hexagonal CSi in P6₃/mmc, No. 194 by GFN1-xTB (tight binding) => volume of the conventional unit cell 38.25 Å³, number of atoms in the cell 4, volume per atom 9.564 Å³
In2NbMoS4 in P-6m2 by rev-vdW-DF2 => volume of the conventional unit cell (Z = 1) 168.0 Å³
SrGeCl4 in P2/c by vdW-DF-cx => volume of the conventional unit cell (12 atoms) 316.0 Å³, volume per atom 26.33 Å³
tetragonal intermetallic BaScMg₂ in P4/mmm, No. 123 by DFT-r2SCAN => volume of the conventional unit cell 123.4 Å³, number of atoms in the cell 4
tetragonal intermetallic PtAu₄ in I4/m, No. 87 by DFT-r2SCAN => volume of the conventional unit cell 170.1 Å³, number of formula units Z 2
tetragonal Ag₂BaGeTe₄ in I4̄2m, No. 121 by DFT-HSE06 => volume of the conventional unit cell (Z = 2) 528.6 Å³
BAlP2 in P-4m2 by DFT-PBEsol => volume of the conventional unit cell 62.77 Å³, number of atoms in the cell 4
monoclinic Ga₄SSe₅ in Cm, No. 8 by DFT-PBEsol => volume of the conventional unit cell 526.7 Å³, number of formula units Z 2
Ti2InN in R3m by DFT-r2SCAN => volume of the conventional unit cell (hexagonal axes, 12 atoms) 171.7 Å³, volume per atom 14.31 Å³
rhombohedral ZnMoO₃ (zinc molybdenum oxide) in R3c, No. 161 by DFT-r2SCAN => volume of the conventional unit cell (hexagonal axes) 323.6 Å³, number of atoms in the cell 30, volume per atom 10.79 Å³
monoclinic Zn₅HgS₆ (zinc mercury sulfide) in Pm, No. 6 by Stillinger-Weber (force field) => volume of the conventional unit cell 248.2 Å³, number of formula units Z 1, volume per atom 20.69 Å³
orthorhombic InAl₂As₃ (indium aluminum arsenide) in Imm2, No. 44 by r2SCAN+rVV10 => volume of the conventional unit cell 292.0 Å³, number of atoms in the cell 12
NbIr4Al in F-43m by DFT-r2SCAN => volume of the conventional unit cell 380.3 Å³, number of atoms in the cell 24
Sc3HfNb2P6 in C2/m by DFT-HSE06 => volume of the conventional unit cell 416.9 Å³, number of atoms in the cell 24
h-ScN in P63/mmc by MACE-MPA-0 (machine-learned potential) => volume of the conventional unit cell (Z = 2) 53.54 Å³
rhombohedral C₃GeSi₃Sn in R3m, No. 160 by SevenNet-0 (machine-learned potential) => volume of the conventional unit cell (hexagonal axes, 24 atoms) 338.1 Å³, volume per atom 14.09 Å³
rhombohedral Li₂MoO₄ (lithium molybdenum oxide) in R3̄, No. 148 by r2SCAN+rVV10 => volume of the conventional unit cell (hexagonal axes, Z = 18) 1664 Å³
cubic intermetallic MgAu₄Sn in F4̄3m, No. 216 by SevenNet-0 (machine-learned potential) => volume of the conventional unit cell (Z = 4) 493.4 Å³
tetragonal Ag₂Bi₂O₄Se₂Zr in I4/mmm, No. 139 by rev-vdW-DF2 => volume of the conventional unit cell (22 atoms) 366.0 Å³
rhombohedral W₂O₃ (tungsten oxide) in R3̄c, No. 167 by r2SCAN+U => volume of the conventional unit cell (hexagonal axes, Z = 6) 372.3 Å³
tetragonal intermetallic Pd₂CuIn in P4/mmm, No. 123 by DFT-r2SCAN => volume of the conventional unit cell 60.98 Å³, number of atoms in the cell 4
hexagonal Y₃RuSn₃Ge₂ (yttrium ruthenium tin germanide) in P6̄2m, No. 189 by DFT-HSE06 => volume of the conventional unit cell (Z = 1) 199.9 Å³
orthorhombic Al₃AsGa₂P₄ in Imm2, No. 44 by DFT-r2SCAN => volume of the conventional unit cell 417.7 Å³, number of formula units Z 2
rhombohedral BiCd₂O₆Sb in R3̄, No. 148 by DFT-HSE06 => volume of the conventional unit cell (hexagonal axes) 412.3 Å³, number of atoms in the cell 30